Calculated properties

crystal  space group  functional  result
chalcopyrite manganese germanium diarsenide  -  DFT (PBE)  unit cell volume 377.9 Å³; number of atoms in the cell 16
SrAgIrGe2  I-4m2  hybrid DFT (HSE06)  unit cell volume (10 atoms) 201.3 Å³